First-principles data

Task: estimate the Stillinger-Weber (force field) result for CdSe2Te2Zn3 (Cm) (under biaxial strain of +3.6% in the (001) plane, other dimensions fixed) (remark: without LO-TO splitting).
Answer: highest phonon wavenumber at q = 0 (without LO–TO splitting) 286 cm-1

Q: What does DFT-r2SCAN give for SeTi3 (P4_2/n)?
A: The calculated bandgap is 0.0 eV.

Task: estimate the r2SCAN shifted to the HSE06 gap result for beta-beryllium oxide.
Answer: energy at which direct absorption first reaches 1 per micrometre 9.23 eV, calculated energy difference ΔE (absorption onset minus band gap) 0.09 eV, energy at which direct absorption first reaches 10 per micrometre 9.75 eV, direct absorption coefficient at 589 nm 0.00 per μm and theoretical maximum power conversion efficiency of a 0.5 μm thick solar cell from direct absorption 0.0 %

Q: What does DFT-PBEsol give for MnAl (manganese aluminum) (Pm-3m)?
A: The volume is 12 A^3/atom.